With PBEsol, we obtain for NbSn₂PtTe₇Se [Pm, #6] (-0.75% uniaxial strain along [001]) a longest distance from Sn to its first shell of neighbours of 3.068 Å and a mean transverse strain of 0.310 %.